First-principles data

When Sn2PtBaSi [I4mm] is calculated with DFT (r2SCAN), the cell volume V is 244.3 Å³ and the number of atoms in the cell is 10.

When KC2O3F3 [Cm] is calculated with DFT (r2SCAN), the cell volume V is 254.7 Å³ and the number of formula units Z is 2.

When B6P5N [P-62m] is calculated with GFN1-xTB (tight binding), the cell volume V (Z = 1) is 185.7 Å³ and the volume per atom is 15.47 Å³.

When MgInZr2 [P4/mmm] is calculated with DFT-LDA, the cell volume V is 84.20 Å³ and the number of atoms in the cell is 4.

When CuLa2FrS4 [Cmcm] is calculated with r2SCAN+rVV10, the cell volume V is 873.0 Å³, the number of formula units Z is 4 and the volume per atom is 27.28 Å³.

We ran DFT (r2SCAN) on Ga2Al6N6AsP [Cm] and found that its cell volume V is 413.5 Å³ and its number of atoms in the cell is 32.

When PdMg2H2 [I4/mmm] is calculated with DFT (r2SCAN), the cell volume V (10 atoms) is 117.7 Å³.

When Zr2CN [P4/mmm] is calculated with SevenNet-0 (machine-learned potential), the cell volume V (Z = 1) is 51.02 Å³ and the volume per atom is 12.75 Å³.